Simulation summary

orthorhombic Cs2DyCl5 (space group Pnma) by r2SCAN+rVV10 -> mean electron effective mass 1.60 m_e
triclinic La4FeAl (space group P-1) by r²SCAN -> mean Bader basin volume (La) 29.8 Å³, mean Bader basin volume (Fe) 23.7 Å³, mean Bader basin volume (Al) 37.3 Å³
tetragonal Co2Pd (space group I4/mmm) by r²SCAN -> states at the Fermi level 0.67 per eV per atom
tetragonal ordered SrIn0.8Ga0.2 (space group P4/mmm) by r²SCAN -> mean Bader charge (Sr) 1.28 e, mean Bader charge (In) -1.26 e, mean Bader charge (Ga) -1.33 e